According to LDA, TaC-gated AlN/GaN under −2.4% strain with a 12 ML barrier and In incorporated in channel monolayer 3 (remark: planes in order from the GaN) has a sheet carrier density of 21.2 10¹²/cm², a φb,mean of 2.28 eV, a minimum buckling height of the nitride planes of 0.58 Å, a 2DEG depth of 5.62 Å and a subband splitting energy of 1.21 eV. According to PBE, −2.4%-strained GaN with In in channel plane 4, capped by 7 ML of AlN and then NbN (remark: planes in order from the GaN) has a sheet carrier density of 18.3 10¹²/cm², a φb,mean of 1.85 eV, a minimum buckling height of the nitride planes of 0.61 Å, a 2DEG depth of 8.20 Å and a subband splitting energy of 1.19 eV.